First-principles data

When Cs3Ag2SnAs3 (P-62m) is calculated with HSEsol, the cell volume is 293.3 Å³, the number of formula units Z is 1 and the volume per atom is 32.59 Å³.
We ran DFT (LDA) on Cr (Im-3m) (remark: doubtful) and found that its volume of the conventional unit cell (2 atoms) is 21.72 Å³.
We ran DFT (r2SCAN) on Ga8Co4La (I4/mmm, no. 139) and found that its volume of the unit cell is 388.7 Å³ and its number of atoms in the cell is 26.
We ran MACE-MPA-0 (machine-learned potential) on NiRuTa4 (I422, no. 97) and found that its unit cell volume (Z = 2) is 196.4 Å³ and its volume per atom is 16.37 Å³.
When Zn2Cu7Ca3 (R-3m, no. 166) is calculated with DFT (PBEsol), the volume of the unit cell (hexagonal axes, Z = 3) is 572.4 Å³.
We ran hybrid DFT (HSE06) on VYO4 (I4_1/amd, no. 141) and found that its volume of the conventional unit cell is 317.8 Å³, its number of atoms in the cell is 24 and its volume per atom is 13.24 Å³.
When Al5P2Bi3 (Imm2, no. 44) is calculated with MACE-MPA-0 (machine-learned potential), the unit cell volume is 544.7 Å³ and the number of formula units Z is 2.
We ran HSE06+D3 on LiH3S2 (C2/m, no. 12) and found that its unit cell volume (Z = 4) is 394.4 Å³.
We ran hybrid DFT (HSE06) on PdCs2Se2 (Immm, no. 71) and found that its unit cell volume (10 atoms) is 327.9 Å³ and its volume per atom is 32.79 Å³.
We ran r²SCAN+rVV10 on HgLi3 (Pm-3m, no. 221) and found that its volume of the conventional unit cell is 68.76 Å³ and its number of atoms in the cell is 4.
We ran DFT (r2SCAN) on BiTiLa (P4/nmm, no. 129) and found that its volume of the unit cell (6 atoms) is 166.5 Å³ and its volume per atom is 27.75 Å³.
We ran DFT (r2SCAN) on AgNa3Cl4 (I4/mmm, no. 139) and found that its unit cell volume is 349.3 Å³, its number of atoms in the cell is 16 and its volume per atom is 21.83 Å³.
We ran PBE+D3(BJ) on TiSnNbTe6 (Cm) and found that its unit cell volume (Z = 2) is 492.2 Å³.
When Co4Li3S8 (P-3m1, no. 164) is calculated with DFT (r2SCAN), the unit cell volume (15 atoms) is 221.4 Å³.
When Tl3AsO4 (P63) is calculated with DFT (r2SCAN), the volume of the conventional unit cell is 344.3 Å³ and the number of atoms in the cell is 16.
We ran MACE-MPA-0 (machine-learned potential) on BaSrZnAsSb (Pm) and found that its cell volume V (Z = 2) is 337.1 Å³.